DFT results

compound; symmetry; method; mean linear thermal expansivity α (r2SCAN+U, T = 300 K) [ppm/°C]; mean linear thermal expansion coefficient from 300 to 1000 K calculated with r2SCAN+U [ppm/°C]; mode-averaged Gruneisen parameter ⟨γ⟩ at room temperature calculated with r²SCAN+U; r2SCAN+U thermal pressure coefficient at room temperature [MPa/K]
CaCu3O4; Pm-3n; r²SCAN+U, quasi-harmonic to first order; 8.6; 10.2; 1.34; 4.15